DFT results

Q: What does r²SCAN+rVV10 shifted to the HSE06 gap give for C12H10MnN4O10 [C2/c]?
A: The index of refraction along b at a wavelength of 589 nm is 1.70, the RI at 589 nm (32° from the c axis) is 1.75 and the refractive index for 589 nm light polarised at an angle of 56° to the a-axis is 1.89.

Task: estimate the r²SCAN+rVV10 result for BaHCl3 [P21/m].
Answer: magnetic moment per atom 0.00 μB per atom

Q: What does r²SCAN give for Ba2Ga [Pnma]?
A: The average Bader volume per Ba atom is 35.2 Å³ and the average Bader volume per Ga atom is 51.8 Å³.

Task: estimate the r²SCAN with HSE06 band edges result for a vacant F site (Vac_F) in GaZnBaF7 [P21/c] (4e site, x = 0.02, y = 0.52, z = 0.73, in the growth limit that most favours the defect) (remark: further charges may be stable).
Answer: defect formation energy ΔHD,q (q = +1, EF = EV) -3.81 eV, defect formation energy ΔHD,q (q = 0, EF = EV) 1.93 eV and defect formation energy ΔHD,q (q = -1, EF = EV) 6.84 eV

Task: estimate the PBEsol result for AlY2Si [Amm2].
Answer: bulk modulus K 81 GPa

Q: What does r²SCAN give for Zn3Sc2Y3 [Immm]?
A: The intraband plasma frequency is 2.84 eV, the square root of the mean-square Fermi velocity is 2.42 ×10⁵ m/s, the bulk resistivity × electron mean free path is 16.8 ×10⁻¹⁶ Ω m², the lowest Drude plasma frequency is 2.23 eV, the plasma frequency along the direction where it is highest is 3.35 eV and the ρλ product along the best axis is 14.1 ×10⁻¹⁶ Ω m².

Q: What does PET-OMAD-S (machine-learned potential) give for Nb4Ta3 [I4/mmm]?
A: The lowest optical phonon frequency at Γ (imaginary shown as negative) is 37.57 1/cm.

Task: estimate the r²SCAN and r²SCAN+rVV10 result for MoTe2 [P-6m2] (remark: signs depend on the cell's orientation).
Answer: Pockels tensor component r22 0.06 pm/V

Q: What does HSE12s give for Ti2Cr6C4AsP3 [Cm] (on the lattice of Ti2V6C4AsP3)?
A: The density of states within about 0.4 eV of the Fermi energy is 0.281 states/eV per atom, the spin polarization near the Fermi level is 6.51 % and the maximum atom-resolved spin moment is 2.802 Bohr magnetons.

Q: What does r²SCAN give for tetragonal strontium tin oxide (remark: has imaginary modes)?
A: The ion-clamped dielectric constant is 3.96, the index of refraction is 1.99, the birefringence Δn is 0.017, the optical reflectivity at photon energies below Eg is 0.110, the electronic polarizability αe is 7.85 Å³ per formula unit and the max. polar LO freq. is 751 1/cm.

Q: What does HSE06 give for Ac2RuO6 [P21/c]?
A: The calculated minimum direct energy gap is 1.18 eV.

Task: estimate the r²SCAN result for Ca3Na6P4S16 [R3m].
Answer: average net Bader charge per Na atom 0.87 e, average net Bader charge per Ca atom 1.56 e, average net Bader charge per P atom 1.51 e and average net Bader charge per S atom -1.00 e

Task: estimate the TM result for ZrSeTe [P3m1].
Answer: density of states within about 0.4 eV of the Fermi energy 0.227 states/eV per atom

Q: What does strained cells' levels (r²SCAN, without spin-orbit coupling) give for Pb3SrSe4 [Pm-3m] (temperature: 900, bands: hse06, carriers: electrons, doping: 19)?
A: The CBM deformation potential E_def is 1.0 eV.

Q: What does the Bethe-Salpeter equation (on r²SCAN's bands, from HSE06's gap) give for paraelectric barium aluminum oxide (gap: HSE06)?
A: The E_opt (lowest bright exciton, band gap from HSE06) is 5.67 eV.

Task: estimate the r²SCAN with HSE06 band edges result for an interstitial H atom (H_i) in InLi4AsO6 [C2] (under the most favorable growth conditions for the defect).
Answer: formation energy ΔEf with the Fermi level at the center of the bandgap 0.72 eV

Task: estimate the r²SCAN result for In2TeSSe [Cc].
Answer: harmonic average of the effective mass of holes over crystal directions 0.538 m_0

Q: What does r²SCAN give for Ga2Au2CaBa [P-3m1]?
A: The unscreened free-electron (Drude) plasma energy is 4.41 eV, the minimum Drude plasma frequency over polarization directions is 1.52 eV, the position of the lowest plasmon resonance is 3.28 eV, the width of the transparency window above the plasmon is 0.00 eV, the −Re(ε)/Im(ε) at a wavelength of 633 nm is 0.22 and the solar energy absorption of an opaque layer is 40 %.

Q: What does r²SCAN give for Zn3Au2NiSc3 [P-62m]?
A: The bulk resistivity times mean free path along the axis where the product is largest is 15.9 ×10⁻¹⁶ Ω m².

Q: What does MACE-MPA-0 (machine-learned potential) give for AgPdZr4 [Cmmm]?
A: The volume per atom is 20.7 Å3/atom.

Q: What does r²SCAN give for the (041) facet of Zn16Se15I [Cm]?
A: The specific surface energy is 0.30 J m-2.

Q: What does r²SCANh give for Li2In2GeS6 [Cc]?
A: The formation energy per atom is -0.95 eV/atom.

Task: estimate the r²SCAN+U result for CrBi2TlO6 [R3].
Answer: calculated minimum direct energy gap 1.38 eV and calculated fundamental gap including spin–orbit effects 1.32 eV

Task: estimate the rev-vdW-DF2 result for ZrSnSe4 [I-4].
Answer: calculated energy gap 0.71 eV